crystal; symmetry; theory; result
CsHg5Cl11; C2/m, monoclinic; r2SCAN+rVV10; "calculated smallest direct gap 3.27 eV; calculated E_gap with SO coupling 3.02 eV"
YAu2In2; Pmmn, orthorhombic; r2SCAN; density of states at the Fermi energy including spin-orbit interaction 0.25 per eV per atom
CuF3; R-3c, rhombohedral; r2SCAN shifted to the HSE06 gap; "index of refraction at 589 nm for light polarized perpendicular to the c-axis 2.14; RI at 589 nm (along c) 2.19"
FeBrCl2; Imma, orthorhombic; r2SCAN+U+rVV10; "a-axis electron effective mass 4.9 m0; m_e* along c 6.8 m0; electron effective mass along b 29 m0"
CaPdAgZn; R3m, rhombohedral; r2SCAN; "ab-plane ρ × λ 10.10 10⁻¹⁶ Ω m²; bulk resistivity × MFP, c direction 18.13 10⁻¹⁶ Ω m²"
La6FeCu2; P2_1/c, monoclinic; r2SCAN; resistivity–mean free path product along the worst axis 33.1 ×10⁻¹⁶ Ω m²
AlAs/Al0.5625Ga0.4375As on AlAs0.8125P0.1875(001); -; HSE06+SOC; "barrier height for electrons going from the first layer to the second layer 0.242 eV; barrier height for holes going from the first layer to the second layer -0.261 eV; calculated bandgap of the first layer 1.94 eV; calculated bandgap of the second layer 1.92 eV"
Ba2Pd4AuGa3; P-4m2, tetragonal; r2SCAN; "unscreened Drude plasma energy 4.38 eV; unscreened plasma energy (minimum over polarisation directions) 2.93 eV; lowest volume plasmon energy E_p 10.92 eV; plasmonic quality factor −ε_1/ε_2 at 633 nm 0.46; solar absorptivity of the opaque material 38 %; T_vis of a 10 nm film 38 %"